Calculated properties

Pr2O2Te in No. 139 by r2SCAN (remark: 4f moments left out) → net spin moment 0.0 Bohr magnetons per atom
CoBa2N2 in No. 139, (001) surface, 12.7 Å thick layer by r2SCAN → net spin moment 0.6 Bohr magnetons per atom